{"formula": "Rb2ZnCl4", "sg": "I4/mmm", "xc": "PET-OMat-S (machine-learned potential)", "volume of the unit cell (Z = 2) [Å³]": 416.4}
{"formula": "orthorhombic LuNO2Zr", "sg": "Imma", "xc": "r2SCAN meta-GGA", "volume of the unit cell (20 atoms) [Å³]": 259.9}
{"formula": "alpha-GeTe", "sg": "R3m", "xc": "r2SCAN+D4", "volume of the unit cell (hexagonal axes) [Å³]": 167.9, "number of atoms in the cell": 6}
{"formula": "Ta2MoVC4", "sg": "Pmm2", "xc": "SevenNet-l3i5 (machine-learned potential)", "volume of the unit cell [Å³]": 85.30, "number of formula units Z": 1}
{"formula": "TlSe-type InS2Tl", "xc": "PET-OMAD-S (machine-learned potential)", "volume of the unit cell [Å³]": 396.5, "number of formula units Z": 4}
{"formula": "rhombohedral Ca2N", "sg": "R-3m", "xc": "PET-OMAD-S (machine-learned potential)", "volume of the unit cell (hexagonal axes, Z = 3) [Å³]": 206.4, "volume per atom [Å³]": 22.93}
{"formula": "orthorhombic BaSi4Sr", "sg": "C2221", "xc": "PET-MAD-S 1.6 (machine-learned potential)", "volume of the unit cell [Å³]": 583.3, "number of formula units Z": 4}
{"formula": "orthorhombic Cs3K2RbS6", "sg": "Imm2", "xc": "DFT (PBEsol)", "volume of the unit cell [Å³]": 902.5, "number of atoms in the cell": 24}